compound  space group  case  theory  surface energy γ [J/m2]
ordered Hg0.5Cd0.5In(221) surface  P4/mmm  -  DFT (r2SCAN)  0.34
Na6MnO4(10-10) surface  P63mc  Na-terminated, with 2 Na beneath  r²SCAN+U  0.50